N12 gives Ni5Ag3 (space group Cmmm) a unit-cell volume (Z = 2) of 206.0 Å³.

optB88-vdW gives Ge4Te3Se (space group R3m) a unit cell volume (hexagonal axes) of 661.3 Å³, a number of formula units Z of 3 and a volume per atom of 27.55 Å³.

r2SCAN+D4 gives As2SO6 (space group C2) a unit cell volume of 254.0 Å³, a number of formula units Z of 2 and a volume per atom of 14.11 Å³.

PET-OMAD-S+D3(BJ) (machine-learned potential) gives InB7N8 (space group Cm) a unit cell volume of 362.5 Å³ and a number of atoms in the cell of 32.

HSE predicts that ZrAuGa (space group P63/mmc) has a unit cell volume (6 atoms) of 109.0 Å³ and a volume per atom of 18.17 Å³.

r2SCAN+rVV10 gives AlSiSe3 (space group P-31m) a unit-cell volume of 228.0 Å³ and a number of atoms in the cell of 10.

SevenNet-0 (machine-learned potential) predicts that W2MoSi6 (space group Fmmm) has a conventional cell volume of 492.5 Å³ and a number of formula units Z of 4.

r2SCAN+rVV10 predicts that GaSiAsO5 (space group P1) has a cell volume V of 416.0 Å³ and a number of formula units Z of 4.

r²SCAN gives ordered Ba1.5Sr0.5SiS4 (space group C2) a unit cell volume (28 atoms) of 777.9 Å³.

SOGGA predicts that CoNiAu2Sn8 (space group I4/mmm) has a volume of the unit cell of 523.4 Å³, a number of formula units Z of 2 and a volume per atom of 21.81 Å³.

r²SCAN gives cupromolybdite (Cu3Mo2O9) a volume of the unit cell (Z = 4) of 775.6 Å³ and a volume per atom of 13.85 Å³.

r2SCAN+U predicts that CrV2O5 (space group Cc) has a unit cell volume (32 atoms) of 325.1 Å³.

optB88-vdW predicts that SrNi2As2 (space group P4/nmm) has a unit cell volume of 178.7 Å³ and a number of atoms in the cell of 10.

r2SCAN+rVV10 predicts that TaCr2 (space group Fd-3m) has a cell volume V of 325.2 Å³ and a number of atoms in the cell of 24.

r²SCAN predicts that CaCuTeF (space group P4/nmm) has a conventional cell volume of 150.6 Å³ and a number of atoms in the cell of 8.

r2SCAN+rVV10 gives BiSc3S6 (space group P21/m) a cell volume (20 atoms) of 414.8 Å³.

r²SCAN gives NiZnTe (space group F-43m) a volume of the unit cell of 211.1 Å³ and a number of formula units Z of 4.

GGA-PBEsol gives Au2CdGeSe2S2 (space group P1) a volume of the conventional unit cell of 189.5 Å³, a number of formula units Z of 1 and a volume per atom of 23.69 Å³.

r2SCAN+rVV10 gives Cu2GeF8 (space group C2/m) a unit cell volume of 256.3 Å³ and a number of atoms in the cell of 22.

GGA-PBEsol gives MgLa2SnO6 (space group R-3) a unit-cell volume (hexagonal axes) of 383.5 Å³, a number of atoms in the cell of 30 and a volume per atom of 12.78 Å³.

GGA-PBEsol gives Re2AgZn (space group P4/mmm) a volume of the unit cell of 59.02 Å³ and a number of formula units Z of 1.

r²SCAN predicts that Pd5Au (space group C2/m) has a cell volume V of 184.1 Å³, a number of formula units Z of 2 and a volume per atom of 15.34 Å³.

r2SCAN+rVV10 predicts that Cu2FeI4 (space group I-42m) has a unit cell volume (14 atoms) of 425.6 Å³.

r2SCAN+U gives Cs3Mo2F9 (space group R3m) a cell volume V (hexagonal axes) of 840.4 Å³, a number of atoms in the cell of 42 and a volume per atom of 20.01 Å³.